First-principles data

Cu3AlGeS5 [P1] by r2SCAN → theoretical density 4.08 g/cm^3, E_coh 3.98 eV/atom